First-principles data

Task: estimate the r2SCAN meta-GGA result for Ca5PdAu4 (P4/mmm).
Answer: bare intraband plasma frequency ħω_p 6.09 eV, minimum unscreened plasma energy over polarizations 5.89 eV, lowest plasmon energy 10.70 eV, −ε_1/ε_2 at 633 nm 0.84, solar absorptivity of the opaque material 31 % and daylight transmission at 10 nm thickness 48 %

Task: estimate the r2SCAN meta-GGA result for SrNi2P2 (P4/nmm).
Answer: Drude plasma frequency 4.25 eV, RMS Fermi velocity 4.02 ×10⁵ m/s, ρ·λ 12.3 ×10⁻¹⁶ Ω m², minimum plasma energy ħω_p 2.90 eV, maximum Drude plasma frequency 4.79 eV and resistivity × MFP along the best axis 9.62 ×10⁻¹⁶ Ω m²

Task: estimate the r2SCANh result for TlAg47S24 (P2/m).
Answer: density 6.73 g/cm^3 and energy relative to competing phases 9 meV atom⁻¹

Task: estimate the r2SCAN meta-GGA result for GdLuCu2Si2 (P-3m1) (superlattice with a 1 + 1 repeat).
Answer: magnetic moment 1.20 Bohr magnetons per atom